{"compound": "barium trisulfide", "space_group": "Aea2", "method": "DFT (r2SCAN)", "lowest ω_opt(Γ) (< 0 if imaginary) [cm^-1]": 44.36, "orientationally averaged electronic relative permittivity εr,∞": 4.530, "mean long-wavelength refractive index": 2.128}
{"compound": "Al₄Ti₅Zn", "space_group": "P4/mmm", "method": "DFT (r2SCAN)", "incompressibility [GPa]": 119}
{"compound": "BNO₂Si", "space_group": "Ima2", "method": "DFT (r2SCAN)", "volume [Å^3/atom]": 14.1}
{"compound": "InLiO₈Rh₄", "space_group": "F-43m", "method": "hybrid DFT (HSE06)", "computed Eg [eV]": 2.35}
{"compound": "cesium lead iodide", "space_group": "Cmcm", "system": "-0.8% isotropic strain within the (001) plane", "method": "PET-OMAD-S (machine-learned potential)", "strain energy Es [meV atom⁻¹]": 0.366, "average in-plane stress (σxx + σyy)/2 (tensile > 0) [GPa]": -0.171}
{"compound": "K₂O₆PbSc₂", "space_group": "C2/m", "method": "DFT (r2SCAN)", "Sc–O nearest-neighbor distance [angstrom]": 2.12, "Pb–O nearest-neighbor distance [angstrom]": 2.17, "K–O nearest-neighbor distance [angstrom]": 2.72}
{"compound": "Ba₅Bi₂O₁₀", "space_group": "Cc", "method": "DFT (r2SCAN)", "elastic stiffness C44 [GPa]": 22.0, "elastic stiffness C55 [GPa]": 23.1, "elastic stiffness C66 [GPa]": 26.7, "elastic stiffness C15 [GPa]": -2.1, "elastic stiffness C25 [GPa]": -3.9, "elastic stiffness C35 [GPa]": 1.9}
{"compound": "Fe7Ga", "space_group": "I4/mmm", "system": "-1.5% biaxial strain in the (110) plane", "method": "DFT (PBEsol)", "lowest ω_opt(Γ) (< 0 if imaginary) [cm^-1]": 152.4}
{"compound": "Ga₅Mg₆Zn", "space_group": "Cmmm", "method": "DFT (r2SCAN)", "ρλ along the worst axis [×10⁻¹⁶ Ω m²]": 9.08}
{"compound": "thulium(III) sulfide", "space_group": "Pnma", "method": "DFT (r2SCAN)", "elastic stiffness C11 [GPa]": 167, "elastic stiffness C12 [GPa]": 52.3, "elastic stiffness C13 [GPa]": 69.5, "elastic stiffness C22 [GPa]": 178, "elastic stiffness C23 [GPa]": 53.2, "elastic stiffness C33 [GPa]": 118}
{"compound": "Sr2Al2O5", "space_group": "Ima2", "system": "electrons", "method": "r²SCAN with spin–orbit coupling", "S (300 K, doping 1e+18 cm⁻³) [μV/K]": -402, "S (300 K, doping 1e+19 cm⁻³) [μV/K]": -212, "S (300 K, doping 1e+20 cm⁻³) [μV/K]": -69}
{"compound": "Ba2ScRuO6", "space_group": "Fm-3m", "method": "r²SCAN with spin–orbit coupling", "orbital magnetic moment of oxygen with spins along c [μB]": 0.003, "orbital moment μL of O for spins parallel to the a axis [μB]": 0.003}
{"compound": "CoMo₂Rh", "space_group": "Pmmm", "system": "under uniaxial strain of +2.4% in the [001] direction", "method": "rev-vdW-DF2", "density of states within about 0.2 eV of the Fermi energy [states/eV per atom]": 0.688, "Fermi velocity averaged over the Fermi surface [10⁵ m/s]": 4.327}
{"compound": "Ta2Ge", "space_group": "Pnma", "system": "Al substituting for Ge, 1 in 8", "method": "r²SCAN+SOC", "remark": "doubtful: it includes the strain energy of another functional's geometry", "substitution energy E_sub [eV]": 0.42}
{"compound": "Al₂CS", "space_group": "I-42d", "system": "Sᵢ", "method": "r²SCAN with HSE06 band edges", "unpaired electron number in the q = +1 state": 1, "unpaired electron number in the q = 0 state": 0.00}
{"compound": "SrMg5P4", "space_group": "P-3m1", "system": "(10-10) surface, ending in half a plane of Mg2P2 over half a plane of Mg2P2 and SrMg", "method": "DFT (r2SCAN)", "surface energy per unit area [J/m^2]": 0.89}